First-principles data

We ran r2SCAN with spin–orbit coupling on holes in BaGaF5 [P212121] (remark: The holes are so heavy that they may hop rather than move in bands, which the calculation assumes) and found that its highest power factor over relaxation time (300 K) is 7.3 ×10¹⁰ W/(m K² s), its highest power factor over relaxation time (600 K) is 7.7 ×10¹⁰ W/(m K² s) and its highest power factor over relaxation time (900 K) is 7.5 ×10¹⁰ W/(m K² s).
When hole carriers in InSiTe3 [C2/m, No. 12] is calculated with HSE06 with spin–orbit coupling, the highest power factor over relaxation time (300 K) is 9.3 ×10¹⁰ W/(m K² s), the highest power factor over relaxation time (600 K) is 22 ×10¹⁰ W/(m K² s) and the highest power factor over relaxation time (900 K) is 30 ×10¹⁰ W/(m K² s).
When electrons in NbIrSn [F-43m] is calculated with HSE06 with spin–orbit coupling, the highest power factor over relaxation time (with a coefficient of at least 100 microvolt per K, 900 K) is 43 ×10¹⁰ W/(m K² s).
We ran r2SCAN with spin–orbit coupling on n-type conduction in Zn2In2S5 [R3m, No. 160] (remark: The undoped crystal's own electrons and holes change the coefficient by 10 μV/K or more up to 10¹⁸ per cm³ at 600 K and up to 10¹⁹ at 900 K, and the second set's often at heavier doping and lower temperature too. Those values hang on the gap, and on giving electrons and holes the same relaxation time. r2SCAN usually makes a gap too narrow. HSE06 gives these bands a gap of 0.85 eV) and found that its highest power factor over relaxation time (300 K) is 1.6 ×10¹⁰ W/(m K² s), its highest power factor over relaxation time (600 K) is 4.1 ×10¹⁰ W/(m K² s) and its highest power factor over relaxation time (900 K) is 7.2 ×10¹⁰ W/(m K² s).
We ran HSE06 with spin–orbit coupling on n-type conduction in Bi2Ge2S5 [P-3m1, No. 164] and found that its highest power factor over relaxation time (with a coefficient of at least 100 microvolt per K, 300 K) is 2.3 ×10¹⁰ W/(m K² s), its highest power factor over relaxation time (with a coefficient of at least 100 microvolt per K, 600 K) is 7.1 ×10¹⁰ W/(m K² s) and its highest power factor over relaxation time (with a coefficient of at least 100 microvolt per K, 900 K) is 14 ×10¹⁰ W/(m K² s).
We ran HSE06 with spin–orbit coupling on n-type conduction in Li2SnS3 [C2/c, No. 15] and found that its highest power factor over relaxation time (300 K) is 9.1 ×10¹⁰ W/(m K² s), its highest power factor over relaxation time (600 K) is 19 ×10¹⁰ W/(m K² s) and its highest power factor over relaxation time (900 K) is 26 ×10¹⁰ W/(m K² s).
When n-type conduction in ZnGa2Te3S [P1, No. 1] is calculated with HSE06 with spin–orbit coupling, the highest power factor over relaxation time (300 K) is 6.6 ×10¹⁰ W/(m K² s), the highest power factor over relaxation time (600 K) is 24 ×10¹⁰ W/(m K² s) and the highest power factor over relaxation time (900 K) is 44 ×10¹⁰ W/(m K² s).
When hole carriers in Er2NiAs2 [P63/mmc, No. 194] is calculated with r2SCAN with spin–orbit coupling (remark: The undoped crystal's own electrons and holes change the coefficient by 10 μV/K or more up to 10²¹ per cm³ at 300 K, up to 10²¹ at 600 K and up to 10²¹ at 900 K, and the second set's often at heavier doping and lower temperature too. Those values, of which some even have their sign reversed, hang on the overlap, and on giving electrons and holes the same relaxation time. r2SCAN can close a real gap. In the DFT code and without spin-orbit coupling, HSE06 gives these bands no gap), the highest power factor over relaxation time (300 K) is 0.0014 ×10¹⁰ W/(m K² s).
When hole carriers in CuScHfSe4 [Imma, No. 74] is calculated with r2SCAN with spin–orbit coupling (remark: The undoped crystal's own electrons and holes change the coefficient by 10 μV/K or more up to 10¹⁹ per cm³ at 300 K, up to 10²⁰ at 600 K and up to 10²⁰ at 900 K, and the second set's often at heavier doping and lower temperature too. Those values, of which some even have their sign reversed, hang on the gap, and on giving electrons and holes the same relaxation time. r2SCAN usually makes a gap too narrow. HSE06 gives these bands a gap of 0.47 eV), the highest power factor over relaxation time (with a coefficient of at least 100 microvolt per K, 300 K) is 4.6 ×10¹⁰ W/(m K² s) and the highest power factor over relaxation time (with a coefficient of at least 100 microvolt per K, 600 K) is 19 ×10¹⁰ W/(m K² s).
When electrons in Mg3WN4 [Pmn21] is calculated with r2SCAN with spin–orbit coupling, the highest power factor over relaxation time (300 K) is 16 ×10¹⁰ W/(m K² s), the highest power factor over relaxation time (600 K) is 20 ×10¹⁰ W/(m K² s) and the highest power factor over relaxation time (900 K) is 19 ×10¹⁰ W/(m K² s).
We ran HSE06 with spin–orbit coupling on electrons in AgNbO3 [Cmcm] and found that its highest power factor over relaxation time (with a coefficient of at least 100 microvolt per K, 300 K) is 21 ×10¹⁰ W/(m K² s).
When electrons in Li4(OH)3Br [P21/m] is calculated with HSE06 with spin–orbit coupling, the highest power factor over relaxation time (300 K) is 3.1 ×10¹⁰ W/(m K² s), the highest power factor over relaxation time (600 K) is 8.5 ×10¹⁰ W/(m K² s) and the highest power factor over relaxation time (900 K) is 15 ×10¹⁰ W/(m K² s).
We ran HSE06 with spin–orbit coupling on hole carriers in Ag2AuAlF6 [C2/m, No. 12] and found that its highest power factor over relaxation time (300 K) is 30 ×10¹⁰ W/(m K² s), its highest power factor over relaxation time (600 K) is 33 ×10¹⁰ W/(m K² s) and its highest power factor over relaxation time (900 K) is 30 ×10¹⁰ W/(m K² s).
When hole carriers in Mg2Sn2As3P [C2, No. 5] is calculated with r2SCAN with spin–orbit coupling, the highest power factor over relaxation time (with a coefficient of at least 100 microvolt per K, 300 K) is 8.5 ×10¹⁰ W/(m K² s).
When electrons in Bi3O3S [R-3] is calculated with HSE06 with spin–orbit coupling, the highest power factor over relaxation time (300 K) is 2.1 ×10¹⁰ W/(m K² s), the highest power factor over relaxation time (600 K) is 1.8 ×10¹⁰ W/(m K² s) and the highest power factor over relaxation time (900 K) is 0.32 ×10¹⁰ W/(m K² s).
When electrons in CdBeSe2 [Cm] is calculated with r2SCAN with spin–orbit coupling, the highest power factor over relaxation time (300 K) is 1.7 ×10¹⁰ W/(m K² s), the highest power factor over relaxation time (600 K) is 4.6 ×10¹⁰ W/(m K² s) and the highest power factor over relaxation time (900 K) is 8.2 ×10¹⁰ W/(m K² s).
We ran HSE06 with spin–orbit coupling on holes in CdSiP2 [I-42d] and found that its highest power factor over relaxation time (300 K) is 28 ×10¹⁰ W/(m K² s), its highest power factor over relaxation time (600 K) is 58 ×10¹⁰ W/(m K² s) and its highest power factor over relaxation time (900 K) is 72 ×10¹⁰ W/(m K² s).
When hole carriers in RbAlF4 [P4/mbm, No. 127] is calculated with HSE06 with spin–orbit coupling, the highest power factor over relaxation time (300 K) is 22 ×10¹⁰ W/(m K² s), the highest power factor over relaxation time (600 K) is 29 ×10¹⁰ W/(m K² s) and the highest power factor over relaxation time (900 K) is 30 ×10¹⁰ W/(m K² s).
We ran HSE06 with spin–orbit coupling on n-type conduction in Ag2HgSnSe3S [Cm, No. 8] and found that its highest power factor over relaxation time (300 K) is 1.1 ×10¹⁰ W/(m K² s), its highest power factor over relaxation time (600 K) is 3.1 ×10¹⁰ W/(m K² s) and its highest power factor over relaxation time (900 K) is 5.8 ×10¹⁰ W/(m K² s).
When electrons in Ba3SnO4 [Pmn21] is calculated with HSE06 with spin–orbit coupling, the highest power factor over relaxation time (with a coefficient of at least 100 microvolt per K, 300 K) is 11 ×10¹⁰ W/(m K² s).
We ran HSE06 with spin–orbit coupling on electrons in ZnGaAlTe3Se [P1] and found that its highest power factor over relaxation time (300 K) is 5.3 ×10¹⁰ W/(m K² s), its highest power factor over relaxation time (600 K) is 19 ×10¹⁰ W/(m K² s) and its highest power factor over relaxation time (900 K) is 40 ×10¹⁰ W/(m K² s).
We ran HSE06 with spin–orbit coupling on hole carriers in Hg2CdS3 [Cc, No. 9] and found that its highest power factor over relaxation time (300 K) is 14 ×10¹⁰ W/(m K² s), its highest power factor over relaxation time (600 K) is 39 ×10¹⁰ W/(m K² s) and its highest power factor over relaxation time (900 K) is 64 ×10¹⁰ W/(m K² s).
When hole carriers in CaZnPb [P63mc, No. 186] is calculated with HSE06 with spin–orbit coupling, the highest power factor over relaxation time (300 K) is 0.88 ×10¹⁰ W/(m K² s), the highest power factor over relaxation time (600 K) is 2.9 ×10¹⁰ W/(m K² s) and the highest power factor over relaxation time (900 K) is 4.3 ×10¹⁰ W/(m K² s).
When holes in Zr3O3N2 [Cm] is calculated with r2SCAN with spin–orbit coupling, the highest power factor over relaxation time (300 K) is 26 ×10¹⁰ W/(m K² s), the highest power factor over relaxation time (600 K) is 39 ×10¹⁰ W/(m K² s) and the highest power factor over relaxation time (900 K) is 47 ×10¹⁰ W/(m K² s).